Crystal, Space group, Functional, Atomic volume [Å^3/atom]
ZrCuSn₂, P4/nmm, r2SCAN, 20.1